Simulation summary

Q: What does LDA give for Nb5Ru in Cmmm (remark: doubtful: it includes the strain energy of another functional's geometry)?
A: The heat of formation is -0.14 eV/atom.

Task: estimate the r2SCAN+rVV10 result for Rb2Ag2PaTe4 in C2/m.
Answer: heat of formation -0.93 eV/atom

Task: estimate the r²SCAN result for Mo9Ge7 in I-42m (without spin polarization).
Answer: heat of formation 0.00 eV/atom

Q: What does r²SCAN give for Y3Ni4In2 in C2/m?
A: The heat of formation is -0.43 eV/atom.

Task: estimate the LDA result for Zr3AgAl3Si2 in P-62m.
Answer: heat of formation -0.60 eV/atom

Q: What does r2SCAN+rVV10 give for Y5PdTe4 in I4/m?
A: The heat of formation is -1.41 eV/atom.

Task: estimate the r²SCAN result for AgSn2 in I4/mcm.
Answer: heat of formation 0.14 eV/atom

Q: What does PBE+D3 give for eta-carbide-type Ti4Ni2O?
A: The heat of formation is -1.10 eV/atom.

Task: estimate the SOGGA11 result for Co3Cu2In in C2/m (remark: doubtful: it includes the strain energy of another functional's geometry).
Answer: heat of formation 0.25 eV/atom

Q: What does RPA@r2SCAN give for Rh5Pt in P-62m?
A: The heat of formation is 0.02 eV/atom.

Task: estimate the PET-MAD (a learned potential that was trained on r2SCAN), at its own relaxed structure and not DFT's result for Rh2TiSn in I4/mmm.
Answer: heat of formation -0.77 eV/atom

Task: estimate the r²SCAN result for CuHg2InS4 in Pmn21.
Answer: heat of formation -0.43 eV/atom

Task: estimate the vdW-DF-C09 result for ordered Mg6ZnIn0.5Ga1.5 in P-6 (remark: doubtful: it includes the strain energy of another functional's geometry).
Answer: heat of formation -0.12 eV/atom

Q: What does HSE06 give for ZnHg2SeTe2 in P3m1?
A: The heat of formation is -0.38 eV/atom.

Task: estimate the r²SCAN result for a chemically disordered alloy of Ta0.75Ti0.25B2 in P6/mmm.
Answer: heat of formation -0.81 eV/atom

Q: What does r2SCAN+U give for Cs4FeRuO6 in Amm2?
A: The heat of formation is -1.51 eV/atom.